First-principles data

Task: estimate the r2SCAN meta-GGA result for Th(AsO4)Cl (C2/m).
Answer: crystal density 5.59 g/cm³, E_compound − E_competing phases -57 meV per atom and cohesive energy E_c 5.57 eV atom⁻¹

Q: What does r2SCAN meta-GGA give for ThAu2N (Cmcm)?
A: The crystal density is 13.21 g/cm³, the E_compound − E_competing phases is -4 meV per atom, the cohesive energy E_c is 5.47 eV atom⁻¹ and the electronic density of states at the Fermi level N(E_F) is 0.21 per eV per atom.

Task: estimate the DFT (PBE) result for LiAlSi₂N₄ (P1, No. 1).
Answer: crystal density 3.06 g/cm³ and cohesive energy E_c 5.55 eV atom⁻¹

Task: estimate the r2SCAN+rVV10 result for Rb₃PdH₃ (P4/mmm, No. 123).
Answer: crystal density 3.63 g/cm³, E_compound − E_competing phases 3 meV per atom and cohesive energy E_c 2.27 eV atom⁻¹

Q: What does DFT (PBE) give for Ga2TeSe2 (I41md)?
A: The crystal density is 4.63 g/cm³, the E_compound − E_competing phases is -17 meV per atom and the cohesive energy E_c is 3.10 eV atom⁻¹.

Task: estimate the r2SCAN meta-GGA result for LaCoC₂ (Amm2, No. 38).
Answer: crystal density 6.77 g/cm³, E_compound − E_competing phases 21 meV per atom, cohesive energy E_c 6.26 eV atom⁻¹ and electronic density of states at the Fermi level N(E_F) 0.30 per eV per atom

Task: estimate the r2SCAN+rVV10 result for Cs₂HgCoCl₆ (I4/mmm, No. 139).
Answer: crystal density 4.52 g/cm³, E_compound − E_competing phases 24 meV per atom and cohesive energy E_c 3.07 eV atom⁻¹

Q: What does r2SCAN+U give for NaNiO₂ (sodium nickel oxide) (Cmcm, No. 63)?
A: The crystal density is 4.77 g/cm³ and the E_compound − E_competing phases is 14 meV per atom.
When NaNiO2 (monoclinic low-temperature form, C2/m) is measured, the density is 4.72 g/cm³.

Task: estimate the r2SCAN meta-GGA result for SrIr2SiAs (P4/nmm).
Answer: crystal density 10.32 g/cm³, E_compound − E_competing phases 66 meV per atom, cohesive energy E_c 5.52 eV atom⁻¹ and electronic density of states at the Fermi level N(E_F) 0.29 per eV per atom

Task: estimate the r2SCAN+rVV10 result for Pb7Br2Cl12 (P-6).
Answer: crystal density 6.07 g/cm³, E_compound − E_competing phases 38 meV per atom and cohesive energy E_c 3.30 eV atom⁻¹

Task: estimate the r2SCAN meta-GGA result for La₄Ge₃ (I4̄3d, No. 220).
Answer: crystal density 6.19 g/cm³, cohesive energy E_c 4.88 eV atom⁻¹ and electronic density of states at the Fermi level N(E_F) 0.02 per eV per atom

Q: What does r2SCAN meta-GGA give for Na₃Co₃Ge₂O₁₀ (C2/m, No. 12)?
A: The crystal density is 4.83 g/cm³, the E_compound − E_competing phases is -1 meV per atom and the cohesive energy E_c is 4.68 eV atom⁻¹.

Task: estimate the DFT (PBEsol) result for IrRhAl₂ (P4/mmm, No. 123) (superlattice with 2/2 periodicity).
Answer: crystal density 10.95 g/cm³, mean NN distance 2.576 angstrom, a 2.979 angstrom, unit-cell parameter c 11.93 angstrom, average distance from Ir to its 8 nearest neighbors 2.591 angstrom and average distance from Rh to its 8 nearest neighbors 2.571 angstrom

Q: What does r2SCAN meta-GGA give for Hf2Zr3S3 (P-6m2)?
A: The crystal density is 7.77 g/cm³, the E_compound − E_competing phases is 33 meV per atom, the cohesive energy E_c is 6.19 eV atom⁻¹ and the electronic density of states at the Fermi level N(E_F) is 0.41 per eV per atom.

Task: estimate the r2SCAN meta-GGA result for LiTiVO₄ (Pmc2₁, No. 26).
Answer: crystal density 4.00 g/cm³ and cohesive energy E_c 6.06 eV atom⁻¹

Q: What does r2SCAN meta-GGA give for NaSrBe2Ge2 (P63/mmc)?
A: The crystal density is 3.65 g/cm³, the E_compound − E_competing phases is 160 meV per atom, the cohesive energy E_c is 3.20 eV atom⁻¹ and the electronic density of states at the Fermi level N(E_F) is 0.44 per eV per atom.

Task: estimate the DFT (PBE) result for Ti₂CuSb₃ (P4̄m2, No. 115).
Answer: crystal density 7.26 g/cm³, E_compound − E_competing phases 58 meV per atom, cohesive energy E_c 3.99 eV atom⁻¹ and electronic density of states at the Fermi level N(E_F) 0.83 per eV per atom

Q: What does r2SCAN+rVV10 give for CsSbS₂ (P2₁/c, No. 14)?
A: The crystal density is 4.12 g/cm³, the E_compound − E_competing phases is -24 meV per atom and the cohesive energy E_c is 3.32 eV atom⁻¹.

Q: What does r2SCAN meta-GGA give for full-Heusler Ru₂TiAl?
A: The crystal density is 8.30 g/cm³, the cohesive energy E_c is 6.05 eV atom⁻¹ and the electronic density of states at the Fermi level N(E_F) is 0.88 per eV per atom.

Task: estimate the r2SCAN meta-GGA result for Sc4Hf3Os9 (Pm-3m).
Answer: crystal density 15.45 g/cm³, cohesive energy E_c 7.24 eV atom⁻¹ and electronic density of states at the Fermi level N(E_F) 0.34 per eV per atom

Q: What does r2SCAN meta-GGA give for SrCuSi (P6₃/mmc, No. 194)?
A: The crystal density is 4.39 g/cm³, the cohesive energy E_c is 3.84 eV atom⁻¹ and the electronic density of states at the Fermi level N(E_F) is 0.63 per eV per atom.

Task: estimate the r2SCAN meta-GGA result for Ti₃Pt₁₁H₂ (C222, No. 21).
Answer: crystal density 17.31 g/cm³, E_compound − E_competing phases 37 meV per atom, cohesive energy E_c 5.75 eV atom⁻¹ and electronic density of states at the Fermi level N(E_F) 0.35 per eV per atom

Q: What does r2SCAN meta-GGA give for K3AlH6 (P21/c)?
A: The crystal density is 1.65 g/cm³ and the cohesive energy E_c is 2.32 eV atom⁻¹.

Task: estimate the r2SCAN meta-GGA result for RbBiO₃ (P3, No. 143).
Answer: crystal density 6.08 g/cm³, E_compound − E_competing phases 28 meV per atom and cohesive energy E_c 3.55 eV atom⁻¹

Task: estimate the r2SCAN+rVV10 result for KNa₂Bi (Fm3̄m, No. 225).
Answer: crystal density 4.10 g/cm³, E_compound − E_competing phases -19 meV per atom and cohesive energy E_c 1.96 eV atom⁻¹

Task: estimate the r2SCAN meta-GGA result for K2NiSn3As4 (P-3m1).
Answer: crystal density 4.99 g/cm³, E_compound − E_competing phases 41 meV per atom, cohesive energy E_c 3.12 eV atom⁻¹ and electronic density of states at the Fermi level N(E_F) 0.30 per eV per atom

Task: estimate the r2SCAN meta-GGA result for NaTlAg₂Cl₄ (Pmmm, No. 47).
Answer: crystal density 5.00 g/cm³, E_compound − E_competing phases 65 meV per atom and cohesive energy E_c 2.84 eV atom⁻¹

Q: What does r2SCAN+rVV10 give for AgSbS₂ (silver antimony sulfide) (R3̄m, No. 166)?
A: The crystal density is 5.83 g/cm³, the E_compound − E_competing phases is 47 meV per atom and the cohesive energy E_c is 3.24 eV atom⁻¹.
In experiments on AgSbS2 (miargyrite, C2/c), the density is 5.36 g/cm³.

Q: What does r2SCAN meta-GGA give for NbAl₄C₄ (R3m, No. 160) (treated as non-magnetic)?
A: The crystal density is 4.06 g/cm³, the cohesive energy E_c is 5.91 eV atom⁻¹ and the electronic density of states at the Fermi level N(E_F) is 0.36 per eV per atom.

Q: What does r2SCAN meta-GGA give for HoRu2Ge2 (I4/mmm)?
A: The crystal density is 9.73 g/cm³, the E_compound − E_competing phases is -70 meV per atom and the electronic density of states at the Fermi level N(E_F) is 0.44 per eV per atom.

Q: What does r2SCAN meta-GGA give for Bi2ScGaO6 (R3)?
A: The crystal density is 8.07 g/cm³ and the cohesive energy E_c is 4.94 eV atom⁻¹.

Task: estimate the r2SCAN+rVV10 result for Cs2PdBr4Cl2 (I4/mmm).
Answer: crystal density 4.46 g/cm³, E_compound − E_competing phases 3 meV per atom and cohesive energy E_c 2.90 eV atom⁻¹